DFT results

[optB88-vdW] TaNbS4 (P3m1), 4 + 4 superlattice: near-Fermi-level density of states (DOS, window half-width ≈ 0.4 eV) = 0.564 states/eV per atom
[DFT-r2SCAN] Pt4AlGa3 (Im-3m): ΔEf = -0.60 eV/atom
[DFT-r2SCAN] Sc4Fe3In16 (P4/mmm): mean Bader charge on scandium atoms = 1.41 e, mean Bader charge on iron atoms = -0.12 e, mean Bader charge on indium atoms = -0.33 e
[DFT-PBEsol] BiCaSeS (R3m, no. 160): ΔEf = -0.97 eV/atom
[DFT-r2SCAN] AlGa₃Ru₄ (Pmmm, no. 47): V/N = 13.4 A^3/atom
[DFT-r2SCAN] Ga₄Au₃AgSr₂ (P4̄m2, no. 115): mean Bader charge on strontium atoms = 1.44 e, mean Bader charge on silver atoms = -0.43 e, mean Bader charge on gold atoms = -1.17 e, mean Bader charge on gallium atoms = 0.26 e
[DFT-HSE06] Cr₂Ti₃ (R3̄m, no. 166): near-Fermi-level density of states (DOS, window half-width ≈ 0.2 eV) = 0.414 states/eV per atom, shear modulus (VRH average) = 81.00 GPa, Hill-averaged Young's modulus = 209.6 GPa, C11 = 285.0 GPa, C12 = 136.5 GPa, C13 = 88.14 GPa
[DFT-r2SCAN] Bi₂O₃ (P2₁/c, no. 14): frequency of the most intense IR-active phonon = 296 cm^-1, intensity of the strongest IR band = 524 km/mol, summed IR intensity ΣI_IR = 5215 km/mol, highest LO frequency of the IR-active modes = 614 cm^-1
[DFT-r2SCAN] Ir₂Np (Fd3̄m, no. 227): Np 6d partial density of states at the Fermi level per eV per Np atom = 0.42, Np 5f partial density of states at the Fermi level per eV per Np atom = 1.38, Ir 5d partial density of states at the Fermi level per eV per Ir atom = 0.73
[r2SCAN+rVV10] SnBa₂GeSe₅ (Cmc2₁, no. 36) (remark: metallic, and in good metals electrons carry most of the heat): B/G = 2.14, longitudinal speed of sound = 3.34 km/s, transverse sound velocity = 1.79 km/s, average sound velocity = 2.00 km/s, Debye temperature (ΘD) = 193 K, glass limit of κ_lat = 0.40 W/(m·K)
[DFT-r2SCAN] Sr2RhIrO8 (P-1): vibrational free energy at 50 K = 64 meV/atom, vibrational free energy at 100 K = 62 meV/atom, vibrational free energy at 200 K = 51 meV/atom, vibrational free energy at 298 K = 33 meV/atom, vibrational free energy at 600 K = -59 meV/atom, vibrational free energy at 1000 K = -237 meV/atom
[r2SCAN+U] Ag3UI2F6 (C2/m): energy above hull (E_hull) = 16 meV/atom, crystallographic density Dx = 5.77 g/cm3
[r2SCAN+rVV10] C8H4N2 (P21/c): m* of holes at 13° from the normal to (100) = 1.4 mₑ, hole mass along the b-axis = 2.7 mₑ, mh at 13° to [001] = 4.4 mₑ
[r2SCAN+rVV10] InBiS (C2/m, no. 12), at 600 K: size of cubic forces relative to harmonic forces in per cent for classical thermal motion = 27, percentage share of four-phonon interactions in the scattering of heat-conducting phonons = 17, percentage contribution of tunneling to thermal conductivity = 5
[r2SCAN+SOC] K₄Br₂IClF₄ (Amm2, no. 38): electron effective mass = 1.26 mₑ
[r2SCAN+SOC] Hg₄TeS₃ (Pmn2₁, no. 31) (remark: The undoped crystal's own electrons and holes change the coefficient by 10 μV/K or more up to 10¹⁹ per cm³ at 300 K, up to 10²⁰ at 600 K and up to 10²⁰ at 900 K, and the second set's often at heavier doping and lower temperature too. Those values, of which some even have their sign reversed, hang on the gap, and on giving electrons and holes the same relaxation time. r2SCAN usually makes a gap too narrow): undoped conductivity σ divided by scattering time τ at 300 K = 0.70 ×10¹⁸ per Ω m s, undoped conductivity σ divided by scattering time τ at 600 K = 1.8 ×10¹⁸ per Ω m s, undoped conductivity σ divided by scattering time τ at 900 K = 3.2 ×10¹⁸ per Ω m s
[r2SCAN+SOC] N2H9InP2O8 (Fdd2), holes (remark: The holes are so heavy that they may hop rather than move in bands, which the calculation assumes): Seebeck coefficient α for a doping density of 1e+18/cm³ at 600 K = 815 μV K⁻¹, Seebeck coefficient α for a doping density of 1e+19/cm³ at 600 K = 616 μV K⁻¹, Seebeck coefficient α for a doping density of 1e+20/cm³ at 600 K = 418 μV K⁻¹, Seebeck coefficient α for a doping density of 1e+21/cm³ at 600 K = 215 μV K⁻¹
[DFT-r2SCAN] SnNb₂ (I4/mmm, no. 139): ħΩ_p = 4.0 eV, root-mean-square Fermi velocity = 0.52 ×10⁶ m/s, D(EF) including both spins = 0.42 per eV per atom, electron–phonon coupling constant λ = 0.29, transport e-ph coupling strength (λtr) = 0.33, median phonon energy weighted by α_tr²F(ω)/ω = 21 meV
[TPSS] ZrLaSi (P4/nmm, no. 129): near-Fermi-level density of states (DOS, window half-width ≈ 0.4 eV) = 1.202 states/eV per atom
[DFT-PBEsol] TiTlAuAg₂S₄ (P4̄2m, no. 111): frequency of the lowest Γ-point optical mode (negative values denote imaginary frequencies) = 27.96 cm^-1
[DFT-r2SCAN] CoFeTiSi (F4̄3m, no. 216): V/N = 11.6 A^3/atom
[DFT-r2SCAN] Co6AlGe (P4/mmm), neutral Co vacancy (site 2 of 3), 32-atom cell, from the pure elements (remark: doubtful: it includes the strain energy of another functional's geometry): E_f = 1.79 eV
[r2SCAN+rVV10] Sn₂ZnAs₃ (Cc, no. 9) (remark: elastically unstable): elastic constant C46 = 13.3 GPa
[DFT-HSE06] Ga₃CsS₅ (P2₁/c, no. 14): computed band gap = 4.01 eV
[r2SCAN+rVV10] Al(111) coating on AlN(112̄0): film–substrate separation = 2.10 Å
[DFT-PBEsol] CrTiAs (P6̄2m, no. 189): crystallographic density Dx = 7.11 g/cm3, ΔE vs. competing phases = -2 meV/atom, N(EF) = 0.56 per eV per atom
[DFT-r2SCAN] AlW₆Nb (P4/mmm, no. 123): V/N = 16.0 A^3/atom
[DFT-HSE06] Ac₃SbN₂ (Cmcm, no. 63): computed band gap = 1.52 eV
[DFT-r2SCAN] Fe-B-Co-Zr glass (6 at.% B, 6 at.% Co and 6 at.% Zr, balance Fe) (remark: a learned potential made the glass): harmonic vibrational heat capacity per unit mass at 500 K = 0.433 kJ/(kg K), harmonic vibrational heat capacity per unit mass at 600 K = 0.438 kJ/(kg K)
[DFT-r2SCAN] AlNi₈ (I4/mmm, no. 139): imaginary part of the interband dielectric function at 3 eV = 11, imaginary part of the interband dielectric function at 5 eV = 5.2
[DFT-r2SCAN] antiperovskite AlCe₃C: K0 = 59 GPa
[DFT-r2SCAN] InRh₆Hf₅ (Immm, no. 71): ωp = 3.47 eV, root mean square (RMS) electron velocity on the Fermi surface = 3.67 ×10⁵ m/s, resistivity–mean free path product (ρλ) = 16.2 ×10⁻¹⁶ Ω m², smallest intraband plasma frequency = 2.48 eV, largest principal plasma frequency = 4.39 eV, ρλ product along the best axis = 11.0 ×10⁻¹⁶ Ω m²